| Compound | Space group | Method | Lattice thermal conductivity along the most conductive direction at 300 K from the Boltzmann transport equation with HSE06 [W/m-K] |
|---|---|---|---|
| Cd4OSe3 | P-43m | HSE06 | 3.35 |
| TaAlO4 | Pbcn | HSE06 | 13.85 |